{"compound": "Sn2SeS", "space_group": "Pmn2_1, No. 31", "method": "r²SCAN", "remark": "signs depend on the cell's orientation", "frequency-doubling coefficient d31 [pm/V]": -22.4, "frequency-doubling coefficient d33 [pm/V]": -7.80, "frequency-doubling coefficient d32 [pm/V]": -3.77}
{"compound": "BaZn3C4O12", "space_group": "R32, No. 155", "method": "r²SCAN", "remark": "signs depend on the cell's orientation", "frequency-doubling coefficient d11 [pm/V]": 1.54}
{"compound": "YScSi4CN6", "space_group": "P63mc", "method": "r²SCAN", "remark": "signs depend on the cell's orientation", "frequency-doubling coefficient d33 [pm/V]": -10.4, "frequency-doubling coefficient d31 [pm/V]": 2.47}
{"compound": "huntite-type DyAl3B4O12", "method": "r²SCAN", "remark": "signs depend on the cell's orientation", "frequency-doubling coefficient d11 [pm/V]": 1.81}
{"compound": "MnP4", "space_group": "Cc", "method": "r²SCAN", "remark": "signs depend on the cell's orientation", "frequency-doubling coefficient d33 [pm/V]": 95.6, "frequency-doubling coefficient d13 [pm/V]": 57.3, "frequency-doubling coefficient d11 [pm/V]": 35.9, "frequency-doubling coefficient d32 [pm/V]": 18.0, "frequency-doubling coefficient d12 [pm/V]": 6.67, "frequency-doubling coefficient d31 [pm/V]": 0.32}
{"compound": "ScY2LaSe6", "space_group": "R3, No. 146", "method": "r²SCAN", "remark": "signs depend on the cell's orientation", "frequency-doubling coefficient d22 [pm/V]": -4.71, "frequency-doubling coefficient d11 [pm/V]": 4.50, "frequency-doubling coefficient d31 [pm/V]": -3.91, "frequency-doubling coefficient d33 [pm/V]": -3.18}
{"compound": "AlSiP", "space_group": "P3m1, No. 156", "method": "r²SCAN", "remark": "signs depend on the cell's orientation", "frequency-doubling coefficient d33 [pm/V]": -34.7, "frequency-doubling coefficient d22 [pm/V]": 10.3, "frequency-doubling coefficient d31 [pm/V]": 8.60}
{"compound": "VCu3Te3Se", "space_group": "R3m, No. 160", "method": "r²SCAN", "remark": "signs depend on the cell's orientation", "frequency-doubling coefficient d22 [pm/V]": 28.8, "frequency-doubling coefficient d31 [pm/V]": 6.08, "frequency-doubling coefficient d33 [pm/V]": 4.79}
{"compound": "Mo3La2O12", "space_group": "P-42_1m, No. 113", "method": "r²SCAN", "remark": "signs depend on the cell's orientation", "frequency-doubling coefficient d14 [pm/V]": 1.92}
{"compound": "Bi3AsS6", "space_group": "Cmc2_1, No. 36", "method": "r²SCAN", "remark": "signs depend on the cell's orientation", "frequency-doubling coefficient d33 [pm/V]": -139, "frequency-doubling coefficient d31 [pm/V]": 51.8, "frequency-doubling coefficient d32 [pm/V]": -15.2}
{"compound": "GaIn3P4", "space_group": "P-43m, No. 215", "method": "r²SCAN", "remark": "signs depend on the cell's orientation", "frequency-doubling coefficient d14 [pm/V]": 66.8}